DFT results

Crystal & Space group & System & Theory & Remark & Result \\
\hline
sodium yttrium sulfide (NaYS2) & R-3m & electrons & HSE06 + SOC & - & Seebeck coefficient at 300 K and a carrier concentration of 1e+18 cm⁻³ -534 μV/K; Seebeck coefficient at 300 K and a carrier concentration of 1e+19 cm⁻³ -337 μV/K; Seebeck coefficient at 300 K and a carrier concentration of 1e+20 cm⁻³ -155 μV/K; Seebeck coefficient at 300 K and a carrier concentration of 1e+21 cm⁻³ -42 μV/K \\
Ti2FePtSb2 & I-42d & holes & HSE06 + SOC & - & Seebeck coefficient at 300 K and a carrier concentration of 1e+18 cm⁻³ 597 μV/K; Seebeck coefficient at 300 K and a carrier concentration of 1e+19 cm⁻³ 406 μV/K; Seebeck coefficient at 300 K and a carrier concentration of 1e+20 cm⁻³ 249 μV/K; Seebeck coefficient at 300 K and a carrier concentration of 1e+21 cm⁻³ 121 μV/K \\
LiInSiO4 & Pnma & holes & HSE06 + SOC & - & Seebeck coefficient at 300 K and a carrier concentration of 1e+18 cm⁻³ 744 μV/K; Seebeck coefficient at 300 K and a carrier concentration of 1e+19 cm⁻³ 546 μV/K; Seebeck coefficient at 300 K and a carrier concentration of 1e+20 cm⁻³ 348 μV/K; Seebeck coefficient at 300 K and a carrier concentration of 1e+21 cm⁻³ 156 μV/K \\
calcium chromate (CaCrO4) & I41/amd & electrons & HSE06 + SOC & - & Seebeck coefficient at 300 K and a carrier concentration of 1e+18 cm⁻³ -529 μV/K; Seebeck coefficient at 300 K and a carrier concentration of 1e+19 cm⁻³ -333 μV/K; Seebeck coefficient at 300 K and a carrier concentration of 1e+20 cm⁻³ -152 μV/K; Seebeck coefficient at 300 K and a carrier concentration of 1e+21 cm⁻³ -42 μV/K \\
LuIr3B2 & P6/mmm & electrons & r2SCAN + SOC & The undoped crystal's own electrons and holes change the coefficient by 10 μV/K or more up to 10²¹ per cm³ at 300 K, up to 10²¹ at 600 K and up to 10²¹ at 900 K, and the second set's often at heavier doping and lower temperature too. Those values hang on the overlap, and on giving electrons and holes the same relaxation time. r2SCAN can close a real gap & Seebeck coefficient at 300 K and a carrier concentration of 1e+18 cm⁻³ -11 μV/K; Seebeck coefficient at 300 K and a carrier concentration of 1e+19 cm⁻³ -11 μV/K; Seebeck coefficient at 300 K and a carrier concentration of 1e+20 cm⁻³ -11 μV/K; Seebeck coefficient at 300 K and a carrier concentration of 1e+21 cm⁻³ -12 μV/K \\
Ca2LaAgSe4 & P2/m & holes & r2SCAN + SOC & The undoped crystal's own electrons and holes change the coefficient by 10 μV/K or more up to 10¹⁸ per cm³ at 900 K, and the second set's often at heavier doping and lower temperature too. Those values hang on the gap, and on giving electrons and holes the same relaxation time. r2SCAN usually makes a gap too narrow. HSE06 gives these bands a gap of 1.75 eV & Seebeck coefficient at 300 K and a carrier concentration of 1e+18 cm⁻³ 601 μV/K; Seebeck coefficient at 300 K and a carrier concentration of 1e+19 cm⁻³ 404 μV/K; Seebeck coefficient at 300 K and a carrier concentration of 1e+20 cm⁻³ 221 μV/K; Seebeck coefficient at 300 K and a carrier concentration of 1e+21 cm⁻³ 108 μV/K \\
Ca2(SO3)(SO4) & P-1 & electrons & HSE06 + SOC & - & Seebeck coefficient at 300 K and a carrier concentration of 1e+18 cm⁻³ -644 μV/K; Seebeck coefficient at 300 K and a carrier concentration of 1e+19 cm⁻³ -446 μV/K; Seebeck coefficient at 300 K and a carrier concentration of 1e+20 cm⁻³ -254 μV/K; Seebeck coefficient at 300 K and a carrier concentration of 1e+21 cm⁻³ -88 μV/K \\
RhSiTe & P21/c & electrons & HSE06 + SOC & - & Seebeck coefficient at 300 K and a carrier concentration of 1e+18 cm⁻³ -413 μV/K; Seebeck coefficient at 300 K and a carrier concentration of 1e+19 cm⁻³ -228 μV/K; Seebeck coefficient at 300 K and a carrier concentration of 1e+20 cm⁻³ -118 μV/K; Seebeck coefficient at 300 K and a carrier concentration of 1e+21 cm⁻³ -78 μV/K \\
praseodymium arsenate (PrAsO4) & I41/a & holes & r2SCAN + SOC & The holes are so heavy that they may hop rather than move in bands, which the calculation assumes & Seebeck coefficient at 300 K and a carrier concentration of 1e+18 cm⁻³ 784 μV/K; Seebeck coefficient at 300 K and a carrier concentration of 1e+19 cm⁻³ 585 μV/K; Seebeck coefficient at 300 K and a carrier concentration of 1e+20 cm⁻³ 388 μV/K; Seebeck coefficient at 300 K and a carrier concentration of 1e+21 cm⁻³ 198 μV/K \\
CaY2Te4 & P2/m & electrons & r2SCAN + SOC & The undoped crystal's own electrons and holes change the coefficient by 10 μV/K or more up to 10¹⁹ per cm³ at 900 K, and the second set's often at heavier doping and lower temperature too. Those values hang on the gap, and on giving electrons and holes the same relaxation time. r2SCAN usually makes a gap too narrow. HSE06 gives these bands a gap of 0.90 eV & Seebeck coefficient at 300 K and a carrier concentration of 1e+18 cm⁻³ -428 μV/K; Seebeck coefficient at 300 K and a carrier concentration of 1e+19 cm⁻³ -237 μV/K; Seebeck coefficient at 300 K and a carrier concentration of 1e+20 cm⁻³ -98 μV/K; Seebeck coefficient at 300 K and a carrier concentration of 1e+21 cm⁻³ -34 μV/K \\
polar orthorhombic hafnium oxide & Pca21 & electrons & HSE06 + SOC & - & Seebeck coefficient at 300 K and a carrier concentration of 1e+18 cm⁻³ -679 μV/K; Seebeck coefficient at 300 K and a carrier concentration of 1e+19 cm⁻³ -481 μV/K; Seebeck coefficient at 300 K and a carrier concentration of 1e+20 cm⁻³ -287 μV/K; Seebeck coefficient at 300 K and a carrier concentration of 1e+21 cm⁻³ -118 μV/K \\
In2TeSe & P-6m2 & holes & HSE06 + SOC & - & Seebeck coefficient at 300 K and a carrier concentration of 1e+18 cm⁻³ 370 μV/K; Seebeck coefficient at 300 K and a carrier concentration of 1e+19 cm⁻³ 186 μV/K; Seebeck coefficient at 300 K and a carrier concentration of 1e+20 cm⁻³ 58 μV/K \\